According to r²SCAN, Ti$_{8}$Ga$_{4}$CN$_{3}$ in P-3m1 has a volume-normalised absorption cross-section of a small spherical particle in water over 400–700 nm of 14 μm²/μm³ and a volume-normalised absorption cross-section of a small spherical particle in water over 700–1350 nm of 5.2 μm²/μm³. According to r²SCAN, CrNi$_{2}$Ir in I-4m2 has a volume-normalised absorption cross-section of a small spherical particle in water over 400–700 nm of 10 μm²/μm³ and a volume-normalised absorption cross-section of a small spherical particle in water over 700–1350 nm of 2.8 μm²/μm³. At the r²SCAN level, Mg$_{2}$Pt$_{2}$Zn$_{3}$ in C2/m shows a volume-normalised absorption cross-section of a small spherical particle in water over 400–700 nm of 25 μm²/μm³ and a volume-normalised absorption cross-section of a small spherical particle in water over 700–1350 nm of 2.7 μm²/μm³. According to r²SCAN, Sr$_{2}$RhPd$_{3}$As$_{4}$ in P-4m2 has a volume-normalised absorption cross-section of a small spherical particle in water over 400–700 nm of 30 μm²/μm³ and a volume-normalised absorption cross-section of a small spherical particle in water over 700–1350 nm of 6.0 μm²/μm³. At the r²SCAN level, Y3Ni3Zn in Cmcm shows a volume-normalised absorption cross-section of a small spherical particle in water over 400–700 nm of 17 μm²/μm³ and a volume-normalised absorption cross-section of a small spherical particle in water over 700–1350 nm of 5.5 μm²/μm³. At the r²SCAN level, RhPd$_{3}$Pt$_{4}$ in Immm shows a volume-normalised absorption cross-section of a small spherical particle in water over 400–700 nm of 11 μm²/μm³ and a volume-normalised absorption cross-section of a small spherical particle in water over 700–1350 nm of 1.5 μm²/μm³. At the r2SCAN+rVV10 level, SnBi in I-4m2 shows a volume-normalised absorption cross-section of a small spherical particle in water over 400–700 nm of 7.3 μm²/μm³ and a volume-normalised absorption cross-section of a small spherical particle in water over 700–1350 nm of 1.3 μm²/μm³. According to r²SCAN, Th4Pt3Au in Imm2 has a volume-normalised absorption cross-section of a small spherical particle in water over 400–700 nm of 22 μm²/μm³ and a volume-normalised absorption cross-section of a small spherical particle in water over 700–1350 nm of 5.5 μm²/μm³. According to r²SCAN, MgCrZn4 in F-43m has a volume-normalised absorption cross-section of a small spherical particle in water over 400–700 nm of 9.9 μm²/μm³ and a volume-normalised absorption cross-section of a small spherical particle in water over 700–1350 nm of 4.6 μm²/μm³. According to r²SCAN, La$_{2}$PdPt$_{4}$Si$_{3}$ in P-4m2 has a volume-normalised absorption cross-section of a small spherical particle in water over 400–700 nm of 20 μm²/μm³ and a volume-normalised absorption cross-section of a small spherical particle in water over 700–1350 nm of 7.3 μm²/μm³. According to r²SCAN, Ti$_{3}$MnRu$_{2}$ in P4/mmm has a volume-normalised absorption cross-section of a small spherical particle in water over 400–700 nm of 8.8 μm²/μm³ and a volume-normalised absorption cross-section of a small spherical particle in water over 700–1350 nm of 3.8 μm²/μm³. At the r²SCAN level, Sc2Pt2Ge3 in Cmcm shows a volume-normalised absorption cross-section of a small spherical particle in water over 400–700 nm of 12 μm²/μm³ and a volume-normalised absorption cross-section of a small spherical particle in water over 700–1350 nm of 4.8 μm²/μm³.